At the LDA level, PbHg3S2Se2 (Pmm2) (Amm2 order) (remark: doubtful: it includes the strain energy of another functional's geometry) shows a formation energy from the elements of -0.27 eV/atom. According to r2SCAN, CuIn4N4 (No. 187) has a visible light transmission (VLT) at 200 nm film thickness of 4 %, a quasi-static Q_LSPR (−ε1/ε2) at 555 nm of 0.00, a reflectance (555 nm) of 21 % and a polarised reflectance contrast ΔR at 555 nm of 11 points. According to r2SCAN, BaMg2In (No. 129) has a Ba 5d projected DOS at the Fermi level (states/eV per Ba atom) of 0.71, an In 5s projected DOS at the Fermi level (states/eV per In atom) of 0.019 and an In 5p projected DOS at the Fermi level (states/eV per In atom) of 1.06. At the r²SCAN+rVV10 level, non-crystalline O-Sc (40 at.% Sc, balance O) (remark: a learned potential made the glass) shows an average O Born effective charge Z* of -2.48 e and an average Sc Born effective charge Z* of 3.72 e. At the PBEsol level, SrCd2Si2 (No. 139) shows a bulk resistivity at room temperature of 31.8 micro-ohm cm. According to r2SCAN, Sr3Ni4Ga2 (No. 12) has a Drude plasma energy ħΩ_p of 3.44 eV, an rms Fermi velocity ⟨v_F²⟩^(1/2) of 4.10 ×10⁵ m/s, a figure of merit ρ0λ of 18.6 ×10⁻¹⁶ Ω m², a lowest plasma frequency ωp of 1.70 eV, a highest plasma frequency ωp in any direction of 4.98 eV and a best-axis ρλ of 9.96 ×10⁻¹⁶ Ω m². According to r²SCAN+rVV10, Fm-3m TaN(100) on P4mm BaTiO3(100) (remark: this method failed a lab check: work of separation) has a work per unit area to separate the interface into two free surfaces of 2.16 J m-2. At the HSE06 level, Pd4BiP (Cm) shows a calculated bandgap of 0.00 eV. At the r2SCAN level, the Sc2CdZn(211) surface (No. 225) shows a vacuum work function of 3.65 eV. At the r2SCAN level, Ac2CdZrO6 (No. 14) shows a distance to the convex hull of 0.0 meV/atom, an E_coh of 6.32 eV/atom, a mass density of 8.27 g/cc and an energy of formation including the spin-orbit interaction of -3.235 eV/atom. At the r2SCAN level, Cs3Au3Ga (No. 12) shows an atomic volume of 36.7 Å3/atom. At the r²SCAN with spin–orbit coupling level, holes in the valence band of scheelite-type SrMoO4 shows a thermoelectric power at 900 K and a carrier density of 1e+18 cm⁻³ of 857 uV/K, a thermoelectric power at 900 K and a carrier density of 1e+19 cm⁻³ of 659 uV/K, a thermoelectric power at 900 K and a carrier density of 1e+20 cm⁻³ of 461 uV/K and a thermoelectric power at 900 K and a carrier density of 1e+21 cm⁻³ of 264 uV/K. According to r²SCAN+rVV10, BiAuTe (No. 156) has a density of states at the Fermi level of 0.35 per eV per atom. According to r²SCAN and r²SCAN+rVV10, NaSnP (No. 186) has a largest linear electro-optic coefficient of 2.15 pm/V, a largest EO figure of merit n³r of 37.1 pm/V and a maximum electro-optic figure of merit n³r/ε (ε along the field) of 3.50 pm/V. According to r2SCAN, Cs2LiAl3F12 (No. 166) has a frequency of the strongest IR mode of 551 1/cm, a highest infrared intensity among the vibrational modes of 1354 km/mol, a sum of IR intensities of 5450 km/mol and a highest polar longitudinal optical phonon frequency of 785 1/cm. At the r2SCAN level, the (001) surface of Sc5Bi4Se (I4/mmm) shows a molecular NH3 adsorption energy (DFT, r2SCAN) of -0.97 eV. According to r²SCAN+rVV10, HoErWB6 (Pbam) has an atomic volume of 10.7 Å3/atom. At the r2SCAN level, Nb6NiRu (I4/mmm) shows a modulus of the ruthenium nuclear quadrupole coupling e²Qq/h of 136 MHz and a maximum ruthenium nuclear quadrupole resonance (NQR) frequency of 40.7 MHz. At the r2SCAN level, Ca2Pt4AgSb3 (P-4m2) shows an average QTAIM charge of Ca of 1.49 e, an average QTAIM charge of Pt of -1.02 e, an average QTAIM charge of Ag of 0.00 e and an average QTAIM charge of Sb of 0.37 e. At the r2SCAN level, Hf2Ti3Sn (Fmmm) shows a density of states at the Fermi energy including spin-orbit interaction of 0.61 per eV per atom. According to r2SCAN, ZrTi4N (No. 15) has a bare intraband plasma frequency ħω_p of 1.74 eV, a smallest principal value of unscreened ħω_p of 1.47 eV, a lowest plasmon frequency of 16.44 eV, a total solar absorptance of an opaque surface of 41 %, a light transmittance τv of a 10 nm layer of 20 % and an energy width ΔE of the hyperbolic window of 0.00 eV. At the GW (G₀W₀@r²SCAN) level, C3H6MoN2O6 (No. 11) (under 3 GPa) shows a calculated Eg^dir of 5.359 eV. According to r²SCAN with HSE06 band edges, a Fe_Ga center in α-GaN (growth conditions giving the lowest defect formation energy) has a defect formation energy E^f for a mid-gap Fermi level of 1.43 eV. According to r2SCAN, NiPt3Ge2 (No. 72) has a C_abs/V of a small sphere in water (400–700 nm) of 15 μm²/μm³ and a C_abs/V of a small sphere in water (700–1350 nm) of 4.5 μm²/μm³. At the r²SCAN0 level, rock salt SrO (No. 225) (remark: of the electrons alone, at long wavelengths) shows a RI of 1.80 and a birefringence of 0.000. In the lab, it shows a refractive index of 1.87 (rock-salt, at 589 nm). According to r2SCAN, the Sr3Si4P6(10-1) surface (No. 11) (outermost layer SrSi, subsurface 2 P) has an ESS − EV (filled surface states) of 0.12 eV and a mean in-plane tensile surface stress of 0.3 N/m. According to r²SCAN+U, CoIrF6 (No. 148) has a K0 of 38 GPa. At the r2SCAN level, Rb3CdB5O10 (No. 14) shows an atomic volume of 15.1 Å3/atom. At the r2SCAN level, YPtGa (Pnma) (remark: without LO-TO splitting) shows a highest optical phonon frequency at Γ of 212 1/cm. According to SevenNet-0 (machine-learned potential), Mn2CoSn3 (No. 65) has a K0 of 89 GPa. At the r²SCAN+rVV10 level, the orthorhombic Mo2C (111)/SiO2 (001) [I-42d] interface shows a closest atomic contact across the interface of 1.91 Å and an interface dipole barrier of -4.82 eV. According to r²SCAN+rVV10, InAl2Cl8 (No. 12) has an atomic volume of 27.5 Å3/atom.